Cr3Si-type AlMo₃ by revTPSS → enthalpy of formation -0.23 eV atom⁻¹
LiSc3O4 (Pm-3m) by r²SCAN → enthalpy of formation -3.22 eV atom⁻¹
CdCu₂Se₃SiTe (#8) by r²SCAN → enthalpy of formation -0.40 eV atom⁻¹
Ge₂K₃O₈U (#164) by r2SCAN+U → enthalpy of formation -2.38 eV atom⁻¹
AsIn₆P₂Sb₃ (#12) by GGA-PBEsol → enthalpy of formation -0.01 eV atom⁻¹
CaTc2Ge2 (C2/m) by GGA-PBEsol → enthalpy of formation -0.31 eV atom⁻¹
Ag₂HgSbTe₄ (#121) by HSE → enthalpy of formation -0.11 eV atom⁻¹
Th4C3 (Pm-3m) by GGA-PBEsol → enthalpy of formation -0.21 eV atom⁻¹ [expt.: ThC0.75 (alloy, Fm-3m): formation enthalpy = -16.6 kcal/mol (298 K, oxygen bomb calorimetry)]
NbSe2I2 (C2/m), sheet, 1 layer by PET-OMAD-S+D3(BJ) (machine-learned potential) → enthalpy of formation -0.64 eV atom⁻¹
Cr₈KP₈Sr₅ (#38) by r2SCAN+rVV10 → enthalpy of formation -0.75 eV atom⁻¹
Ba2EuSb2 (P-3m1) by HSE → enthalpy of formation -1.16 eV atom⁻¹
CoCu₂Sc₈ (#12) by r²SCAN → enthalpy of formation -0.16 eV atom⁻¹